DFT results

r2SCAN+rVV10 predicts that tetragonal K$_4$Cs$_2$SbP [P4/mmm] has a unit cell volume of 286.3 Å³ and a number of formula units Z of 1.
PET-OMat-S (machine-learned potential) predicts that hexagonal Zr$_3$SiC$_4$ [P6$_3$mc] has a unit cell volume of 228.5 Å³ and a number of formula units Z of 2.